DFT results

With r2SCAN+U, we obtain for Ce1 Cu1 F8 Rb2 [P-1] a number of electrons in occupied 3d states per Cu atom of 9.1, a DOS-weighted average of E − E_VBM over occupied Cu 3d states of -2.38 eV, a number of electrons in occupied 2p states per F atom of 5.6 and a DOS-weighted average of E − E_VBM over occupied F 2p states of -2.22 eV.

Calculations on Br1 F2 Na1 [P6_3/mmc] with r²SCAN yield a number of electrons in occupied 4p states per Br atom of 4.5, a DOS-weighted average of E − E_VBM over occupied Br 4p states of -1.88 eV, a number of electrons in occupied 2p states per F atom of 5.5 and a DOS-weighted average of E − E_VBM over occupied F 2p states of -4.14 eV.